First-principles data

| Formula | Symmetry | System | Theory | Remark | Result | experimental value |
|---|---|---|---|---|---|---|
| Be8 Ge3 P16 Ru1 Si4 | I-4, no. 82 | - | HSE06 | - | computed band gap 1.37 eV | - |
| Ac5 Rb1 Se8 | I-4, no. 82 | - | r2SCAN+rVV10 | - | Se 4p-band center vs. VBM (occupied states) -1.58 eV | - |
| Cd1 Hg1 Mg2 Se4 | I-42m, no. 121 | 300 K | r2SCAN+rVV10 | - | κL 1.9 W m-1 K-1; κ_lat without phonon-isotope scattering 1.9 W m-1 K-1; lattice thermal conductivity κL for 100 nm grains 1.3 W m-1 K-1; thermal diffusivity α (lattice only) 1.3 mm²/s; volumetric specific heat at constant volume 1.43 MJ/(m³ K); Cv-weighted anharmonic phonon linewidth as % of frequency 2.6 | - |
| C10H10K2O8S2 | P21/c | - | r2SCAN+rVV10 | - | m*_DOS (electrons) 2.7 m0; effective density of states at the conduction band edge at 300 K 1.1e+20 cm⁻³; energy separation to the next conduction band 0.32 eV; hole effective mass 6.2 m0; valence band DOS mass 5.6 m0; effective valence band density of states (300 K) 3.3e+20 cm⁻³ | - |
| Ta0.36Al0.35Hf0.29O2 glass | - | - | r2SCAN+rVV10 | a learned potential made the glass | average Al Born effective charge Z* 3.11 e; average Hf Born effective charge Z* 4.96 e; average O Born effective charge Z* -2.25 e; average Ta Born effective charge Z* 5.49 e | - |
| stibnite Sb2S3 | - | - | HSE06+D3 | - | computed band gap 1.86 eV | band gap = 1.7 eV (antimonite) |
| Hf3 S5 Se5 Ti2 | Cm, no. 8 | under biaxial strain of -3% in the (010) plane | rVV10 | - | density of states within about 0.4 eV of the Fermi energy 0.268 states/eV per atom; E_strained − E_unstrained 12.39 meV per atom; ⟨σ∥⟩ (tension positive) -3.005 GPa | - |
| Nb1 Pd2 Sc1 Sn2 | Pmn2_1, no. 31 | - | r2SCAN | without LO-TO splitting | ω_max(Γ) 246 cm-1 | - |
| cubic SrTaO3 | - | under biaxial strain of +4.5% in the (110) plane | PBEsol | - | density of states within about 0.2 eV of the Fermi energy 0.241 states/eV per atom; E_strained − E_unstrained 44.01 meV per atom; ⟨σ∥⟩ (tension positive) 11.73 GPa | - |
| CoGaNbS4 | Pc | - | r2SCAN+rVV10 | - | heat of formation -0.91 eV atom⁻¹ | - |
| wolframite-type MnWO4 | - | - | r2SCAN+U | - | Mn spin moment magnitude (with SOC) 4.18 Bohr magnetons | - |
| Cr3 Mn1 | P4/mmm, no. 123 | - | r2SCAN | - | ⟨μ_spin(Mn)⟩ including induced moments 3.55 Bohr magnetons | - |
| O-Si-N glass (36.4 at.% Si and 18.2 at.% N, balance O) | - | point defect Vac(N), ⟨…⟩ over sites | HSE06 | this method missed its lab check in oxides; a learned potential made the glass; HSE06 spreads holes too much in silica | vertical transition level (-1 → 0) relative to the valence band maximum 1.12 eV; vertical charge transition level below the CBM, charge -1 to 0 4.23 eV | - |
| Ni2 Pt3 Y1 | P6/mmm, no. 191 | - | r2SCAN | - | optical dielectric constant (real part, 633 nm) -9.8; imaginary permittivity ε″ at 633 nm 20 | - |
| Hf2 Sc2 Zr5 | C2/m, no. 12 | - | r2SCAN | - | minimum Hf–Zr interatomic distance 3.12 Å; distance between nearest zirconium atoms 3.15 Å; minimum Sc–Zr interatomic distance 3.20 Å | - |
| TiCr2B2 | I4/mmm | - | r2SCAN | - | density of electronic states at εF 0.36 per eV per atom | - |